We ran r2SCAN meta-GGA on half-Heusler TiRhBi (absolute temperature 600 K) and found that its cutoff frequency for 50% of the phonon heat transport in 100 nm grains is 63 cm^-1 and its cutoff frequency for 90% of the phonon heat transport in 100 nm grains is 109 cm^-1.
When ordered Hf0.5Ti0.5PdCuAl (P-4m2) is calculated with r2SCAN meta-GGA, the theoretical band gap with SOC is 0.00 eV.